A15 Ta3Au in Pm-3n (-0.5% uniaxial strain along [001]) was studied in GGA-PBEsol (remark: without LO-TO splitting), where its highest optical phonon frequency at Γ equals 206 cm⁻¹.

CdPb2HgS3Se in Pm was studied in HSE (remark: without LO-TO splitting), where its highest optical phonon frequency at Γ equals 296 cm⁻¹.

W4S5Se3 in P3m1 (under 0.5 GPa pressure) was studied in r2SCAN+D3(BJ) (remark: without LO-TO splitting), where its highest optical phonon frequency at Γ equals 437 cm⁻¹.

Within r²SCAN, cubic perovskite PrAlO3 (remark: without LO-TO splitting) is found to have a highest optical phonon frequency at Γ of 691 cm⁻¹.

TiNbAu in P4/nmm (at 16 GPa) was studied in GGA-PBEsol (remark: without LO-TO splitting), where its highest optical phonon frequency at Γ equals 280 cm⁻¹.

Within r2SCAN+rVV10, harmonic, tetragonal BiOI in P4/nmm (remark: without LO-TO splitting) is found to have a highest optical phonon frequency at Γ of 448 cm⁻¹.

Within r²SCAN, Hf5Si4 in P41212 (remark: without LO-TO splitting) is found to have a highest optical phonon frequency at Γ of 414 cm⁻¹.

Within r²SCAN, Li5AlS4 in P21/m (remark: without LO-TO splitting) is found to have a highest optical phonon frequency at Γ of 482 cm⁻¹.